DFT results

Compound & Symmetry & Case & Functional & Remark & Substitution energy E$_{sub}$ [eV] \\
\hline
L12 MnNi$_{3}$ & - & Li$_{Ni}$ center, substituted fraction x = 1/24 & TM & doubtful: it includes the strain energy of another functional's geometry & 0.8 \\
GeSnTe$_{2}$ & Pm & Al$_{Ge}$ center (site 2 of 2), substituted fraction x = 1/8 & GGA-PBEsol & - & -0.1 \\
chalcopyrite-type P$_{2}$SiZn & - & Cl$_{P}$ center, substituted fraction x = 1/16 & PBEsol+D3 & doubtful: it includes the strain energy of another functional's geometry & 1.2 \\
Cs$_{3}$GaP$_{2}$ (cesium gallium phosphide) & P2$_{1}$/c & Cd$_{Ga}$ center (site 1 of 2), substituted fraction x = 1/8 & r²SCAN & doubtful & 1.4 \\
Sb$_{4}$Te$_{3}$ & R$\bar{3}$m & Y$_{Sb}$ center (6-fold site), substituted fraction x = 1/16 & TM & - & -3.1 \\
PbS & P63/mmc & Bi substituting for Pb, 1 in 18 & HSE & doubtful: it includes the strain energy of another functional's geometry & 1.1 \\
TiS$_{3}$ (titanium sulfide) & P2$_{1}$/m & Co$_{Ti}$ center, substituted fraction x = 1/8 & r2SCAN+rVV10 & - & 4.9 \\
Hf5TiN6 & P-6m2 & Bi substituting for Hf (site 3 of 3), 1 in 20 & r²SCAN & doubtful & 7.4 \\
S$_{4}$Se$_{4}$Sn$_{3}$Zr & C2/m & Te$_{S}$ center (next to 2 Sn and 1 Zr), substituted fraction x = 1/8 & HSE & doubtful: it includes the strain energy of another functional's geometry & 0.7 \\
As$_{2}$HfP$_{2}$Ti$_{3}$ & P3m1 & Se$_{P}$ center (next to 6 Ti), substituted fraction x = 1/8 & r²SCAN & - & 0.4 \\
Nb$_{2}$C (niobium carbide) & P$\bar{3}$m1 & Bi$_{Nb}$ center, substituted fraction x = 1/18 & LDA & doubtful: it includes the strain energy of another functional's geometry & 3.8 \\
Sc$_{3}$In$_{3}$Al$_{2}$N$_{8}$ (scandium indium aluminum nitride) & P3m1 & Co$_{Al}$ center (site 2 of 2), substituted fraction x = 1/4 & GGA-PBEsol & - & 4.6 \\
AlB2-type B$_{2}$Mg & P6/mmm & Br$_{B}$ center, substituted fraction x = 1/48 & HSE & - & 2.7 \\